Simulation summary

Sr3Al3NbSi2O14 (P321) by HSE → unit cell volume (Z = 1) 293.9 Å³
Heusler Ni2MnSn (Fm-3m) by SevenNet-0 (machine-learned potential) → conventional cell volume 221.6 Å³, number of atoms in the cell 16
Ag2ZnIn2S5 (Cm) by r²SCAN → unit cell volume (Z = 2) 468.9 Å³
CaHfO3 (R-3c) by r²SCAN → conventional cell volume (hexagonal axes, 30 atoms) 385.4 Å³
ReB (Cmcm) by GGA-PBE → cell volume V (Z = 4) 81.68 Å³, volume per atom 10.21 Å³
YMo3O6 (Ia-3) by r2SCAN+U → cell volume (80 atoms) 1043 Å³
Sr2GeO4 (I4/mmm) by r²SCAN → unit cell volume 181.6 Å³, number of atoms in the cell 14
Ta5VN10 (Amm2) by r²SCAN → cell volume 399.1 Å³, number of atoms in the cell 32, volume per atom 12.47 Å³
Ti8C4N3 (C2/m) by r²SCAN → volume of the conventional unit cell (30 atoms) 313.5 Å³, volume per atom 10.45 Å³
AgAu (Pmma) by MACE-MPA-0 (machine-learned potential) → unit cell volume (Z = 2) 72.02 Å³, volume per atom 18.01 Å³
face-centered cubic Ti by GGA-PBEsol → unit cell volume (4 atoms) 66.75 Å³
CaMg3Ni2H8 (P21) by r²SCAN → volume of the conventional unit cell 284.8 Å³, number of formula units Z 2
LaAg3F12 (Im-3) by r²SCAN → unit-cell volume 412.5 Å³, number of formula units Z 2, volume per atom 12.89 Å³
TiPtPd2 (P4/mmm) by r²SCAN → unit cell volume 59.38 Å³, number of formula units Z 1
Co8Mn7CrS16 (P-4) by r²SCAN → unit cell volume 621.8 Å³, number of formula units Z 1
HfTiO4 (I41md) by GGA-PBE → volume of the conventional unit cell 281.5 Å³, number of atoms in the cell 24
Pt by PET-OMAD-S (machine-learned potential) → unit cell volume (4 atoms) 59.99 Å³
MoCuAl (Fmmm) by HSE → unit cell volume 340.9 Å³, number of atoms in the cell 24
Mg5In2Sn2 (C2/m) by GGA-PBEsol → cell volume V (Z = 2) 430.1 Å³
SrCa3S4 (P4/mmm) by HSE → unit cell volume (8 atoms) 194.4 Å³
Ti2NbMo5 (I4/mmm) by r²SCAN → unit cell volume (16 atoms) 254.3 Å³, volume per atom 15.89 Å³
NiTcO5 (C2/c) by r2SCAN+U → volume of the conventional unit cell (Z = 4) 416.6 Å³
Y4As3P (Pm-3m) by rev-vdW-DF2 → volume of the unit cell 190.5 Å³, number of formula units Z 1, volume per atom 23.82 Å³
Mo2S3Se (C2/m) by DFT-LDA → conventional cell volume 423.9 Å³, number of formula units Z 4
NbCo (P2/m) by HSE → unit-cell volume (Z = 3) 82.34 Å³, volume per atom 13.72 Å³
ZrO2 (Pca21) by DFT-LDA → conventional cell volume (12 atoms) 131.4 Å³, volume per atom 10.95 Å³
NaLuO2 (I41/amd) by SevenNet-0 (machine-learned potential) → unit cell volume (Z = 4) 207.4 Å³
MnBiSe2Br (Pnma) by MACE-MPA-0 (machine-learned potential) (remark: not the ground state) → volume of the unit cell 543.1 Å³, number of atoms in the cell 20
ZnPb4Se5 (R-3m) by HSE → unit-cell volume (hexagonal axes, Z = 3) 810.7 Å³
Ni3Ir2Co5 (P3m1) by GGA-PBEsol → volume of the conventional unit cell 114.3 Å³, number of atoms in the cell 10
scheelite-type ScVO4 (I41/a) by PBE0 → unit-cell volume (24 atoms) 248.9 Å³
NaAgZnSnS4 (I-4) by r²SCAN → unit cell volume 379.5 Å³, number of atoms in the cell 16